DFT results

At the DFT-r2SCAN level, F3OTc in P212121, orthorhombic shows a spacing between the uppermost valence band and the next one of like spin of 0.00 eV. At the r2SCAN+U level, B2FeO6Sn in P-1, triclinic shows a spacing between the uppermost valence band and the next one of like spin of 1.21 eV. According to r2SCAN+rVV10, C28H22CuN4O6 in P-1 has a spacing between the uppermost valence band and the next one of like spin of 0.23 eV and an energy offset to the valence-band maximum of the other spin channel of 0.16 eV. At the DFT-r2SCAN level, O5Ru2 in C2/m, monoclinic shows a spacing between the uppermost valence band and the next one of like spin of 0.63 eV.